Calculated properties

crystal, space group, system, method, remark, result
ordered Ge0.75Si0.25, "Pmma, #51", -1.5% equibiaxial strain in (010), rSCAN, -, total energy per atom referenced to zero strain 5.909 meV per atom; mean in-plane stress σ∥ (positive = tensile) -2.903 GPa
Heusler Ni2ZrSn, -, -, DFT (r2SCAN), -, phonon energy at 50% accumulation of the 77 K electrical resistivity 7.3 meV
Ba3Sn2O7(112), "I4/mmm, #139", "terminated by Ba (out of BaO) over O (out of BaO) and 2 O, from the bulk band edges", DFT (r2SCAN), -, surface ionization energy 4.4 eV
Mg4Zn3O7, "R3m, #160", -3% equibiaxial strain in (11-20), DFT (PBEsol), -, directional harmonic mean hole mass ⟨1/mh*⟩⁻¹ 1.198 m_e; total energy per atom referenced to zero strain 20.08 meV per atom; mean in-plane stress σ∥ (positive = tensile) -11.48 GPa
BeS(110) (F-43m) grown on Pb3O4(100) (Pbam), -, -, r2SCAN+rVV10 with HSE06 band edges, -, valence band offset ΔEv (positive if lower in Pb3O4) 0.19 eV; conduction band offset ΔEc (positive if lower in Pb3O4) 2.53 eV
P6/mmm SrPd5(11-21) on I4/mcm V5Si3(101), -, -, r2SCAN+rVV10, -, work of separation 4.20 J/m2; minimum distance across the interface d_min 2.29 angstrom; ΔΦ (SrPd5 relative to V5Si3) 0.120 eV
MnSc2TeO8, "Cmmm, #65", T = 600 K, r2SCAN+U, -, frequency at which the normalised accumulated lattice thermal conductivity reaches 50% 101 cm⁻¹; frequency at which the normalised accumulated lattice thermal conductivity reaches 90% 322 cm⁻¹
CuAlW2O8, "P2/c, #13", -, DFT (r2SCAN), -, pressure coefficient of the band gap dE_g/dP -9.3 meV/GPa; calculated dE_g/d ln V 1.75 eV; calculated logarithmic volume derivative of the minimum direct bandgap 1.76 eV; modulus of hydrostatic compression 188 GPa
Ra2LaSbO6, "R-3, #148", under uniaxial strain of -1.5% in the [11-20] direction, DFT (r2SCAN), doubtful, lowest zone-centre optic mode frequency (negative when imaginary) 23.84 cm⁻¹; average high-frequency dielectric constant 4.064; polarization-averaged long-wavelength refractive index 2.016
Hg2(H4TeO6)(H6TeO6)·2H2O(010), "P-1, #2", "terminated by H (out of HO) over O (out of HO), H (out of HO), H, O (out of HO) and O, from the bulk band edges", hybrid DFT (HSE06), -, surface electron affinity (EA) 1.7 eV
NaTlPuCl6, "P-31c, #163", -, r2SCAN+U, -, energy above the hull (EAH) 8 meV per atom; ρ 3.89 g/cc
S incorporated on Ge or Si sites at the boundary between the Si0.75Ge0.25 layer and the underlying Si(110), -, 1.19 x 10^14 cm^-2, DFT (r2SCAN), the alloy is an ordered stand-in, energy on the Ge site in the first atomic layer of Si0.75Ge0.25 relative to the main interface site 0.00 eV; energy for Ge-site substitution in the second Si0.75Ge0.25 atomic layer with respect to the main interfacial site 0.00 eV; ΔE (interstitial in Si0.75Ge0.25 interior minus main interface site) 0.10 eV; energy change on moving the impurity from the main interface site to the Ge site in the bulk of Si0.75Ge0.25 -0.03 eV
Y2WO6, P212121, -, hybrid DFT (HSE06), -, calculated direct band gap 4.86 eV; calculated SOC-corrected band gap 4.78 eV; calculated smallest direct gap including spin–orbit coupling (SOC) 4.81 eV
As5Se8, F-43m, -, r2SCAN+rVV10, -, "bare plasma frequency ωpl 1.45 eV; vF,rms 2.71 ×10⁵ m/s; resistivity–mean free path product (ρλ) 64.7 ×10⁻¹⁶ Ω m²"
GaN(000-1)/Sc5Si3 interface, -, -, DFT (r2SCAN), -, interfacial energy per unit area (γ_int) -1.06 J/m2
NaSrYCl6, "P-31c, #163", -, r2SCAN+rVV10, -, absolute value of eQV_zz/h at the chlorine nucleus 8.53 MHz; position of the highest-frequency peak in the chlorine NQR spectrum 4.59 MHz
CsCl-type RuAl, -, +1.6% equibiaxial strain in (110), DFT (r2SCAN), -, DOS near EF (about ±0.2 eV) 0.770 states/eV per atom; average vF 5.701 10⁵ m/s; total energy per atom referenced to zero strain 8.827 meV per atom; mean in-plane stress σ∥ (positive = tensile) 6.424 GPa
Ir6CoNi, "C2/m, #12", -, DFT (r2SCAN), -, DOS near EF (about ±0.4 eV) 0.929 states/eV per atom; spin polarization P close to the Fermi level -17.05 %; maximum spin magnetic moment on a single atom 2.001 μB
Zn2ScAlSe5(10-11), "R3m, #160", -, r2SCAN+rVV10, -, specific surface energy 0.4 J/m2
CsLiS, P4/nmm, -, r2SCAN + SOC, -, spin-orbit-induced spin splitting in the valence band 0.00 meV; valence-band spin-splitting coefficient α 0.00 eV Å; conduction-band spin splitting Δc 0.00 meV; k-linear conduction-band spin-splitting coefficient 0.00 eV Å
ordered Hf0.5Ti0.5Cr2, "F-43m, #216", -, DFT (r2SCAN), -, dip position in the reflection spectrum 400 nm; reflectivity at the bottom of the spectral dip 56 %
MnRhPtGa, "I-4m2, #119", -, DFT (r2SCAN), -, EFG Vzz (Mn) -1.72 ×10²¹ V/m²; quadrupole asymmetry parameter for manganese 0.00; absolute value of eQV_zz/h at the manganese nucleus 13.8 MHz; position of the highest-frequency peak in the manganese NQR spectrum 4.13 MHz; EFG Vzz (Rh) 5.17 ×10²¹ V/m²; quadrupole asymmetry parameter for rhodium 0.00
Bi2NiMnO6, "C2/c, #15", -, classical Monte Carlo in a field (on HSE06's couplings and r2SCAN+U's moments), -, maximum volumetric magnetic entropy change for a field change of 5 T 28 mJ/(cm³ K); maximum magnetocaloric entropy change per unit mass at 5 T 3.2 J/(kg K)
YSc4Mg, "P4/mmm, #123", -, DFT (r2SCAN), -, Fermi-level DOS projected onto Y 4d orbitals (per eV per Y atom) 0.63; Fermi-level DOS projected onto Sc 3d orbitals (per eV per Sc atom) 0.95